Task: estimate the DFT-r2SCAN result for Li2Mg2AgGa5 intermetallic [P42/m, #84].
Answer: enthalpy of formation -0.16 eV/atom

Q: What does r2SCAN+rVV10 give for sodium titanium bromide (Na2Ti3Br8) [R-3m, #166]?
A: The enthalpy of formation is -1.46 eV/atom.

Q: What does r2SCAN+rVV10 give for calcium tin selenide (Ca2SnSe4) [Cmmm, #65]?
A: The enthalpy of formation is -1.47 eV/atom.

Task: estimate the DFT-r2SCAN result for Zr2CrFeGe2 [P21/m].
Answer: enthalpy of formation -0.59 eV/atom

Q: What does r2SCAN+rVV10 give for Na10Ba2O7 [P-3m1]?
A: The enthalpy of formation is -1.69 eV/atom.

Q: What does r2SCAN+U give for cesium vanadium chloride (Cs2VCl5) [P4/mmm, #123]?
A: The enthalpy of formation is -1.95 eV/atom.

Task: estimate the rev-vdW-DF2 result for rhombohedral cesium germanium chloride [R3m, #160].
Answer: enthalpy of formation -1.53 eV/atom

Q: What does DFT-r2SCAN give for Th4AlSn [I422]?
A: The enthalpy of formation is -0.37 eV/atom.

Q: What does DFT-r2SCAN give for erbium oxyfluoride (ErOF) [P4/nmm, #129]?
A: The enthalpy of formation is -4.16 eV/atom.

Q: What does DFT-r2SCAN give for anatase TiO2 [I41/amd]?
A: The enthalpy of formation is -3.34 eV/atom.
In the lab, it shows a formation enthalpy of -938.7 kJ/mol (anatase, 298 K).

Task: estimate the r2SCAN+rVV10 result for calcium indium nitride (CaInN) [Cmcm, #63].
Answer: enthalpy of formation -0.80 eV/atom

Task: estimate the PET-MAD-S 1.6 (machine-learned potential) result for Ti2MoRu intermetallic [P4/mmm, #123].
Answer: enthalpy of formation -0.47 eV/atom

Q: What does DFT-r2SCAN give for NaAlH4 [I41/a]?
A: The enthalpy of formation is -0.21 eV/atom.
Experimentally, it has a formation enthalpy of -27 kcal/mol (298 K).

Q: What does r2SCAN+U give for K2Ni3O6(O2) [P-1, #2]?
A: The enthalpy of formation is -1.05 eV/atom.

Q: What does DFT (LDA) give for Sc3PtAu2 intermetallic [P-3m1, #164]?
A: The enthalpy of formation is -0.98 eV/atom.

Task: estimate the DFT-r2SCAN result for CaNd2Pd2 intermetallic [C2/m, #12].
Answer: enthalpy of formation -0.65 eV/atom